Simulation summary

Sr$_{2}$C$_{3}$ (C2/m), N on the C site by derived from HSE06, and from a hydrogen-like model (on r2SCAN+rVV10's band mass), and from the study of a defect (r2SCAN+rVV10, against HSE06's band edges) → formation energy of the donor in its ionized state for E$_{F}$ at the bottom of the conduction band 0.75 eV